Calculated properties

When Pd₁₃Te₃(100) (Fd3̄m) on a NaBr(100) (Fm3̄m) substrate is calculated with r²SCAN+rVV10, the smallest cross-interface atomic separation is 2.63 Å and the interfacial dipole is 1.34 eV.

We ran r²SCAN+rVV10 on SrMnO₃(110) (Pm3̄m) on a BP(110) (F4̄3m) substrate and found that its smallest cross-interface atomic separation is 1.41 Å and its interfacial dipole is 0.0515 eV.

We ran r²SCAN+rVV10 on PdCu₃(111) (Pm3̄m) on a C(111) (Fd3̄m) substrate and found that its smallest cross-interface atomic separation is 2.02 Å.

We ran r²SCAN+rVV10 on Ho(101̄0) (P6₃/mmc) on a MgGeN₂(010) (Pna2₁) substrate and found that its smallest cross-interface atomic separation is 2.21 Å and its interfacial dipole is -0.01 eV.

We ran r²SCAN+rVV10 on Cmc21 Si2N2O(100) on P42/mnm ZnF2(101) and found that its smallest cross-interface atomic separation is 1.64 Å.

We ran r²SCAN+rVV10 on PtGeSe(010) (Pca2₁) on a SiC(100) (F4̄3m) substrate and found that its smallest cross-interface atomic separation is 2.06 Å and its interfacial dipole is -0.92 eV.

We ran r²SCAN+rVV10 on Pt₆Si₅(001) (P2₁/m) on a SrAu₂O₄(100) (I4₁/a) substrate and found that its smallest cross-interface atomic separation is 1.62 Å and its interfacial dipole is -0.63 eV.

We ran r²SCAN+rVV10 on MoTe₂(001) (P2₁/m) on a Rb₂PbCl₆(111) (Fm3̄m) substrate and found that its smallest cross-interface atomic separation is 3.62 Å and its interfacial dipole is -0.91 eV.

When Hf₅Si₃(101̄0) (P6₃/mcm) on a Gd₃NbO₇(100) (Cmcm) substrate is calculated with r²SCAN+rVV10, the smallest cross-interface atomic separation is 2.13 Å and the interfacial dipole is 2.70 eV.

When LaTe(100) (Fm3̄m) on a PbCl₂(100) (Pnma) substrate is calculated with r²SCAN+rVV10, the smallest cross-interface atomic separation is 2.85 Å and the interfacial dipole is -1.50 eV.

When SiO₂(100) (P4₁2₁2) on a Ba₂BiSbO₆(112̄0) (R3̄) substrate is calculated with r²SCAN+rVV10, the smallest cross-interface atomic separation is 1.61 Å.

When Y₃Al₅O₁₂(110) (Ia3̄d) on a GaSb(110) (F4̄3m) substrate is calculated with r²SCAN+rVV10, the smallest cross-interface atomic separation is 1.81 Å.

We ran r²SCAN+rVV10 on Nb₂AlC(0001) (P6₃/mmc) on a BaTiO₃(010) (Amm2) substrate and found that its smallest cross-interface atomic separation is 1.97 Å and its interfacial dipole is 1.22 eV.

When NbP(101) (I4₁md) on an InF₃(011̄2) (R3̄c) substrate is calculated with r²SCAN+rVV10, the smallest cross-interface atomic separation is 2.04 Å and the interfacial dipole is -1.46 eV.

We ran r²SCAN+rVV10 on Y₂C₃(100) (I4̄3d) on a BaO(100) (Fm3̄m) substrate and found that its smallest cross-interface atomic separation is 2.20 Å and its interfacial dipole is 2.03 eV.

When I4/mmm Y2BiO2(001) on F-43m SiGe(110) is calculated with r²SCAN+rVV10, the smallest cross-interface atomic separation is 2.82 Å and the interfacial dipole is -1.06 eV.

When ZnSb(100) (Pbca) on a GaAs(100) (F4̄3m) substrate is calculated with r²SCAN+rVV10, the smallest cross-interface atomic separation is 2.39 Å and the interfacial dipole is -0.408 eV.

We ran r²SCAN+rVV10 on Cr₃C₂(001) (Pnma) on a Si₃N₄(101̄0) (P31c) substrate and found that its smallest cross-interface atomic separation is 1.83 Å and its interfacial dipole is -1.35 eV.

We ran r²SCAN+rVV10 on Cmcm SrSn(001) on P63/m Si3N4(10-10) and found that its smallest cross-interface atomic separation is 2.12 Å and its interfacial dipole is -1.79 eV.

When Hf₂Si(211) (I4/mcm) on a BeS(110) (F4̄3m) substrate is calculated with r²SCAN+rVV10, the smallest cross-interface atomic separation is 2.22 Å and the interfacial dipole is -0.154 eV.

We ran r²SCAN+rVV10 on Fm-3m NiSi2(110) on F-43m BP(110) and found that its smallest cross-interface atomic separation is 2.02 Å and its interfacial dipole is -0.475 eV.

When R-3 ZnTiO3(0001) on P42/mnm GeO2(101) is calculated with r²SCAN+rVV10, the smallest cross-interface atomic separation is 2.05 Å.

We ran r²SCAN+rVV10 on ThTe(110) (Pm3̄m) on a Ga₂AsP(100) (P4̄m2) [zincblende (110)] substrate and found that its smallest cross-interface atomic separation is 2.92 Å and its interfacial dipole is -1.94 eV.

We ran r²SCAN+rVV10 on Pmmn Ag3Sn(021) on C2/m NbAs2(001) and found that its smallest cross-interface atomic separation is 2.62 Å and its work function difference (Ag₃Sn minus NbAs₂) is 0.367 eV.